Calculated properties

Within r²SCAN+rVV10, C8H10O3 in P-1 is found to have a mean Bader charge (C) of 0.31 e, a mean Bader charge (H) of 0.12 e and a mean Bader charge (O) of -1.22 e.
Ag3 Br7 Tc1 in Cm, #8 was studied in r²SCAN+rVV10, where its net magnetic moment equals 0.00 μB/atom.
Within r²SCAN, As2 Hf1 Sb2 Ti3 in P3m1, #156 is found to have a states at the Fermi level of 0.38 per eV per atom.
Within r²SCAN+U+rVV10, RbFeInCl6 in C2 is found to have a magnetisation of 0.18 T.
Within HSE06, AgCrO4 in Cmcm is found to have a theoretical least direct gap of 1.52 eV.
thallium calcium chloride in Cmcm, #63 was studied in HSE06, where its theoretical band gap equals 5.13 eV.
Electrons in the conduction band of α-titanium nitride iodide in Pmmn, #59 was studied in HSE06+SOC, where its highest power factor over relaxation time (300 K) equals 6.1 ×10¹⁰ W/(m K² s), its highest power factor over relaxation time (600 K) equals 11 ×10¹⁰ W/(m K² s) and its highest power factor over relaxation time (900 K) equals 16 ×10¹⁰ W/(m K² s).
praseodymium calcium oxyborate in Cm, #8 was studied in HSE06 (remark: 4f levels left out), where its theoretical least direct gap equals 6.08 eV.
Within r²SCAN+SOC, electrons in CuAu-ordered CuInS2 in P-4m2 (remark: The undoped crystal's own electrons and holes change the coefficient by 10 μV/K or more up to 10¹⁸ per cm³ at 600 K and up to 10¹⁹ at 900 K, and the second set's often at heavier doping and lower temperature too. Those values hang on the gap, and on giving electrons and holes the same relaxation time. r2SCAN usually makes a gap too narrow. HSE06 gives these bands a gap of 1.12 eV) is found to have a highest power factor over relaxation time (300 K) of 1.1 ×10¹⁰ W/(m K² s), a highest power factor over relaxation time (600 K) of 3.1 ×10¹⁰ W/(m K² s) and a highest power factor over relaxation time (900 K) of 6.4 ×10¹⁰ W/(m K² s).
Cd1 Mg2 S4 Zn1 in I-42m, #121 (for T = 300 K) was studied in r²SCAN, where its frequency below which heat is carried (50%) equals 40 cm-1 and its frequency below which heat is carried (90%) equals 135 cm-1.
When Ta2Ni (I4/mcm) is measured, the superconducting temperature is 0.9 K (C16). Within Eliashberg theory (on r²SCAN's linear response, with PBEsol's spin-orbit correction), CuAl2-type Ta2Ni in I4/mcm is found to have a Sommerfeld coefficient γ in r2SCAN, with any correction for spin-orbit coupling of 9.83 mJ/(mol K²), a superconducting temperature by anisotropic Eliashberg theory in r2SCAN, with any correction for spin-orbit coupling of 1.9 K, an electron-phonon coupling λ of 0.55, a superconducting temperature by isotropic Eliashberg theory of 1.7 K, a spread of the superconducting gap over the Fermi surface in r2SCAN, with any correction for spin-orbit coupling of 44 % and a London penetration depth without defects in r2SCAN, with any correction for spin-orbit coupling of 66 nm.
Within r²SCAN, SrMgF4 in P21/c is found to have an electron density of states mass of 0.52 m_e, an effective density of conduction states at 300 K of 9.5e+18 per cm³, a distance to the next conduction band of 1.87 eV, a hole mass of 4.5 m_e, a hole density of states mass of 14 m_e and an effective density of valence states at 300 K of 1.3e+21 per cm³.
Within r²SCAN+rVV10, lithium borohydride monoammoniate in Pnma, #62 is found to have a volume of 8.7 Å³/atom.
Within PBEsol+D3, H in Pa-3 (remark: doubtful: the pseudopotential, basis or grid may have caused an error) is found to have a volume of 8.3 Å³/atom.
Ba1 Ga1 In3 in Cmcm, #63 was studied in r²SCAN, where its states at the Fermi level equals 0.18 per eV per atom.
Within r²SCAN+rVV10, the titanium dioxide (001) (anatase structure)–palladium(111) interface (remark: this method failed a lab check: a work of adhesion's change between two substrates) is found to have a work of separation of 1.35 J/m², a work of adhesion (at most twice the metal's surface energy) of 1.35 J/m² and a contact angle of 107 degrees.
Within r²SCAN, LiEu2Si3 in C2/m is found to have a field gradient Vzz (Li) of 0.21 ×10²¹ V/m², a field gradient's asymmetry (Li) of 0.03, a quadrupole coupling size (Li) of 0.204 MHz and a highest NQR line (Li) of 0.102 MHz.
Ca2 Ge3 Li1 in Pnnm, #58 was studied in r²SCAN, where its mean Bader basin volume (Li) equals 3.9 Å³, its mean Bader basin volume (Ca) equals 14.9 Å³ and its mean Bader basin volume (Ge) equals 33.4 Å³.
VGa12Al6 in R-3 was studied in r²SCAN, where its interband ε2 (0.5 eV) equals 111, its interband ε2 (0.75 eV) equals 85, its interband ε2 (1 eV) equals 83, its interband ε2 (1.25 eV) equals 78, its interband ε2 (1.5 eV) equals 64 and its interband ε2 (2 eV) equals 44.
Within r²SCAN, N2 Pb3 Sr9 in P-3m1, #164 is found to have a theoretical band gap with spin-orbit coupling of 0.00 eV.
Ag1 Cl6 Li2 Na3 in C2/m, #12 was studied in r²SCAN, where its field gradient Vzz (Li) equals 0.014 ×10²¹ V/m², its field gradient's asymmetry (Li) equals 0.27, its quadrupole coupling size (Li) equals 0.014 MHz, its highest NQR line (Li) equals 0.007 MHz, its field gradient Vzz (Ag) equals 1.82 ×10²¹ V/m² and its field gradient's asymmetry (Ag) equals 0.21.
Within r²SCAN, Al1 Se3 Si1 in R-3, #148 is found to have a shear modulus of 18 GPa and a Young's modulus of 44 GPa.
Within strained cells' stresses (r²SCAN), half-Heusler ZrPdPb (temperature: 900, bands: hse06, carriers: holes, doping: 19) is found to have a longitudinal modulus, as AMSET was given it of 189 GPa.
Within r²SCAN, Al2 Ga1 Hf2 W1 in C2/m, #12 ([001]–[010] shear strain: +4.5%) is found to have a density of states within about 0.2 eV of the Fermi level of 0.552 states/eV per atom, an energy relative to the unstrained cell of 10.06 meV/atom and a shear stress of 4.148 GPa.
Within r²SCAN+rVV10, As1 Au1 Te1 in Pca21, #29 is found to have a nearest neighbours (Au–As) of 2.50 Å and a nearest neighbours (As–Te) of 2.61 Å.
As1 Rb1 S4 Si1 in P21/m, #11 was studied in r²SCAN+rVV10 shifted to the HSE06 gap, where its refractive index at long wavelengths equals 2.26, its electronic permittivity equals 5.11, its refractive index at 589 nm equals 2.39, its birefringence at long wavelengths equals 0.141, its birefringence at 589 nm equals 0.186 and its Abbe number equals 12.
Within r²SCAN, Ge1 Pt3 in C2/m, #12 is found to have a shear modulus of 51.4 GPa, a Young's modulus of 143 GPa, a Poisson ratio of 0.39, a density of 17.8 g/cm³, a hydrostatic bulk modulus of 209 GPa and a universal anisotropy index of 0.59.
Ir1 Sb1 Ta5 V1 in Pmm2, #25 was studied in r²SCAN, where its volume equals 17.2 Å³/atom.
Within r²SCAN+U, Cl1 Gd1 Mo1 O4 in C2/m, #12 (remark: the magnetic order is undecided) is found to have a net magnetic moment of 0.00 μB/atom.
Pu1 Sb1 Se1 in P4/nmm, #129 was studied in HSE06, where its theoretical band gap equals 0.00 eV.
Within r²SCAN, Be1 Mg1 Te4 Zn2 in R3m, #160 (-1.6% (10-10) biaxial strain) is found to have a volume of 27.8 Å³/atom.
Ni2Pd6Te in Cmmm (double counting: fixed, bands: r2scan, kelvin: 600) was studied in r²SCAN+DMFT at 600 K with a fixed double counting, paramagnetic, where its paramagnet's gap by DMFT equals 0.0 eV, its paramagnet's largest lasting local moment along one axis by DMFT equals 0.75 μB and its largest instantaneous local moment along one axis by DMFT equals 1.04 μB.